compound & space group & system & experiment & functional & remark & result \\
\hline
AsP$_3$ & Cm & at 600 K & - & r²SCAN+rVV10 & - & κ$_L$ 11 W/m-K; κ$_{lat}$ without phonon-isotope scattering 11 W/m-K; κ$_L$ at 100 nm grain size 7.5 W/m-K; lattice component of thermal diffusivity 6.1 mm²/s; constant-volume heat capacity 1.76 MJ/(m³ K); anharmonic phonon linewidth as a percentage of phonon frequency (weighted by heat capacity) 1.3 \\
CuNi9O10 & P-1 & at 600 K & - & r²SCAN+U & - & κ$_L$,a 6.4 W/m-K; lattice thermal conductivity along [010] 6.1 W/m-K; c-axis lattice thermal conductivity 5.6 W/m-K \\
N$_2$SrTi & P4/nmm & at 600 K & - & r²SCAN & - & κ$_L$,a 5.7 W/m-K; lattice thermal conductivity along [010] 5.7 W/m-K; c-axis lattice thermal conductivity 4.8 W/m-K \\
GaLa$_2$O$_7$Sb & Imma & at 300 K & - & r²SCAN & - & κ$_L$ 3.4 W/m-K; κ$_{lat}$ without phonon-isotope scattering 3.4 W/m-K; κ$_L$ at 100 nm grain size 2.6 W/m-K; lattice component of thermal diffusivity 1.4 mm²/s; constant-volume heat capacity 2.48 MJ/(m³ K); anharmonic phonon linewidth as a percentage of phonon frequency (weighted by heat capacity) 3.3 \\
NZP-type CdO$_{24}$P$_6$Zr$_4$ & - & at 300 K & - & r²SCAN & - & κ$_L$,a 1.5 W/m-K; lattice thermal conductivity along [010] 1.5 W/m-K; c-axis lattice thermal conductivity 1.1 W/m-K \\
BaO$_9$Ti$_4$ & Pmmn & at 300 K & thermal conductivity = 0.02 W/(cm K) (ceramic, 298 K) & r²SCAN & - & κ$_L$,a 3.5 W/m-K; lattice thermal conductivity along [010] 1.7 W/m-K; c-axis lattice thermal conductivity 2.0 W/m-K \\
Br$_3$Mo & P6$_3$/mcm & at 600 K & - & r²SCAN+U+rVV10 & - & κ$_L$ 1.9 W/m-K; κ$_{lat}$ without phonon-isotope scattering 1.9 W/m-K; κ$_L$ at 100 nm grain size 1.6 W/m-K; lattice component of thermal diffusivity 1.4 mm²/s; constant-volume heat capacity 1.37 MJ/(m³ K); anharmonic phonon linewidth as a percentage of phonon frequency (weighted by heat capacity) 3.3 \\
GaAlP2 & R3m & at 600 K & - & r²SCAN & - & κ$_L$,a 26 W/m-K; lattice thermal conductivity along [010] 26 W/m-K; c-axis lattice thermal conductivity 20 W/m-K \\
Ca$_3$PSb & Pnma & at 300 K & - & r²SCAN+rVV10 & - & κ$_L$,a 1.3 W/m-K; lattice thermal conductivity along [010] 1.5 W/m-K; c-axis lattice thermal conductivity 1.2 W/m-K \\
Ba$_3$CeS$_6$Zr & R-3c & at 300 K & - & r²SCAN+rVV10 & - & κ$_L$ 2.0 W/m-K; κ$_{lat}$ without phonon-isotope scattering 2.0 W/m-K; κ$_L$ at 100 nm grain size 1.4 W/m-K; lattice component of thermal diffusivity 1.4 mm²/s; constant-volume heat capacity 1.44 MJ/(m³ K); anharmonic phonon linewidth as a percentage of phonon frequency (weighted by heat capacity) 1.9 \\
orthorhombic O$_5$V$_2$ & Pmmn & at 300 K & thermal conductivity = 4.4 W/(m K) (298 K) & r²SCAN+rVV10 & - & κ$_L$ 6.9 W/m-K; κ$_{lat}$ without phonon-isotope scattering 6.9 W/m-K; κ$_L$ at 100 nm grain size 5.3 W/m-K; lattice component of thermal diffusivity 2.9 mm²/s; constant-volume heat capacity 2.39 MJ/(m³ K); anharmonic phonon linewidth as a percentage of phonon frequency (weighted by heat capacity) 2.4 \\
I-phase Cu$_2$MoS$_4$ & - & at 600 K & - & r²SCAN+rVV10 & - & κ$_L$,a 4.4 W/m-K; lattice thermal conductivity along [010] 4.4 W/m-K; c-axis lattice thermal conductivity 0.86 W/m-K \\
TiAu4 & I4/m & at 600 K & - & r²SCAN & metallic, and in good metals electrons carry most of the heat; the lattice part leaves out scattering by electrons, so may be too high & κ$_L$ 1.2 W/m-K; κ$_{lat}$ without phonon-isotope scattering 1.2 W/m-K; κ$_L$ at 100 nm grain size 1.1 W/m-K; lattice component of thermal diffusivity 0.50 mm²/s; constant-volume heat capacity 2.42 MJ/(m³ K); anharmonic phonon linewidth as a percentage of phonon frequency (weighted by heat capacity) 5.1 \\
Ca$_2$LaNbO$_6$ & R3 & at 600 K & - & r²SCAN & - & κ$_L$ 2.0 W/m-K; κ$_{lat}$ without phonon-isotope scattering 2.0 W/m-K; κ$_L$ at 100 nm grain size 1.6 W/m-K; lattice component of thermal diffusivity 0.72 mm²/s; constant-volume heat capacity 2.72 MJ/(m³ K); anharmonic phonon linewidth as a percentage of phonon frequency (weighted by heat capacity) 6.4 \\
BiCoTi & F-43m & at 600 K & - & r²SCAN & - & κ$_L$ 10 W/m-K; κ$_{lat}$ without phonon-isotope scattering 10 W/m-K; κ$_L$ at 100 nm grain size 7.1 W/m-K; lattice component of thermal diffusivity 4.5 mm²/s; constant-volume heat capacity 2.27 MJ/(m³ K); anharmonic phonon linewidth as a percentage of phonon frequency (weighted by heat capacity) 0.91 \\
NiZrF6 & R-3 & at 300 K & - & r²SCAN+U & - & κ$_L$ 3.9 W/m-K; κ$_{lat}$ without phonon-isotope scattering 3.9 W/m-K; κ$_L$ at 100 nm grain size 3.3 W/m-K; lattice component of thermal diffusivity 1.6 mm²/s; constant-volume heat capacity 2.42 MJ/(m³ K); anharmonic phonon linewidth as a percentage of phonon frequency (weighted by heat capacity) 3.4 \\
Ge$_2$PtS$_2$Te$_2$ & C2/m & at 600 K & - & r²SCAN+rVV10 & - & κ$_L$,a 6.2 W/m-K; lattice thermal conductivity along [010] 8.2 W/m-K; c-axis lattice thermal conductivity 2.0 W/m-K \\
KZnAs & P63/mmc & at 300 K & - & r²SCAN+rVV10 & - & κ$_L$,a 5.8 W/m-K; lattice thermal conductivity along [010] 5.8 W/m-K; c-axis lattice thermal conductivity 1.6 W/m-K \\
Al$_2$Ba$_3$P$_4$ & C2/c & at 300 K & - & r²SCAN+rVV10 & - & κ$_L$ 2.1 W/m-K; κ$_{lat}$ without phonon-isotope scattering 2.1 W/m-K; κ$_L$ at 100 nm grain size 1.3 W/m-K; lattice component of thermal diffusivity 1.5 mm²/s; constant-volume heat capacity 1.37 MJ/(m³ K); anharmonic phonon linewidth as a percentage of phonon frequency (weighted by heat capacity) 1.8 \\
CuF$_8$Zn$_2$ & C2/m & at 300 K & - & r²SCAN & metallic, and in good metals electrons carry most of the heat; the lattice part leaves out scattering by electrons, so may be too high & κ$_L$,a 2.5 W/m-K; lattice thermal conductivity along [010] 3.7 W/m-K; c-axis lattice thermal conductivity 1.7 W/m-K \\
h-Al$_2$Ti & - & at 600 K & - & r²SCAN & metallic, and in good metals electrons carry most of the heat; by r2SCAN, their part is 45 W/(m K) at 300 K; the lattice part leaves out scattering by electrons, so may be too high & κ$_L$,a 13 W/m-K; lattice thermal conductivity along [010] 11 W/m-K; c-axis lattice thermal conductivity 13 W/m-K \\
IO$_6$RaTl & P312 & at 600 K & - & r²SCAN & - & κ$_L$ 1.0 W/m-K; κ$_{lat}$ without phonon-isotope scattering 1.0 W/m-K; κ$_L$ at 100 nm grain size 0.93 W/m-K; lattice component of thermal diffusivity 0.47 mm²/s; constant-volume heat capacity 2.21 MJ/(m³ K); anharmonic phonon linewidth as a percentage of phonon frequency (weighted by heat capacity) 6.5 \\
MgSO4 & Pnma & at 600 K & - & r²SCAN & - & κ$_L$,a 2.6 W/m-K; lattice thermal conductivity along [010] 3.0 W/m-K; c-axis lattice thermal conductivity 2.9 W/m-K \\
Lu6RuO12 & R-3 & at 600 K & - & r²SCAN & metallic, and in good metals electrons carry most of the heat; the lattice part leaves out scattering by electrons, so may be too high & κ$_L$ 1.7 W/m-K; κ$_{lat}$ without phonon-isotope scattering 1.7 W/m-K; κ$_L$ at 100 nm grain size 1.4 W/m-K; lattice component of thermal diffusivity 0.54 mm²/s; constant-volume heat capacity 3.09 MJ/(m³ K); anharmonic phonon linewidth as a percentage of phonon frequency (weighted by heat capacity) 5.8 \\